crystal; space group; system; method; remark; result
CaY2O4; Cmcm; Mg on Y's site; r2SCAN with HSE06 band edges; -; "E_ZPL (electron capture, initial charge 0) 3.56 eV; structural relaxation energy after a defect of charge 0 captures an electron 1.27 eV; avg. phonon energy (e⁻ capture at q = 0) 46 meV; lower bound on the electron–phonon coupling strength (Huang–Rhys S) for electron capture at defect charge 0 27.5; classical ΔEb for nonradiative electron capture at charge 0 1.04 eV; peak emission energy Eem for electron capture at charge 0 (if radiative) 2.30 eV"
BaLa2In2O7; P42/mnm; Ba vacancy; r2SCAN with HSE06 band edges; -; "E_ZPL (electron capture, initial charge -1) 3.26 eV; structural relaxation energy after a defect of charge -1 captures an electron 1.09 eV; avg. phonon energy (e⁻ capture at q = -1) 44 meV; lower bound on the electron–phonon coupling strength (Huang–Rhys S) for electron capture at defect charge -1 24.7; classical ΔEb for nonradiative electron capture at charge -1 1.07 eV; peak emission energy Eem for electron capture at charge -1 (if radiative) 2.17 eV"
tetragonal ZrOTe; P4/nmm; interstitial Zr; r2SCAN+rVV10 with HSE06 band edges; further charges may be stable; "E_ZPL (electron capture, initial charge +3) 0.80 eV; structural relaxation energy after a defect of charge +3 captures an electron 0.13 eV; avg. phonon energy (e⁻ capture at q = +3) 35 meV; peak emission energy Eem for electron capture at charge +3 (if radiative) 0.67 eV"
ZnTi(BO3)2; P21/c; B vacancy; r2SCAN with HSE06 band edges; -; "ZPL energy for hole capture by the -2 charge state 2.35 eV; ΔEb (classical, nonradiative hole capture, q = -2) 0.02 eV"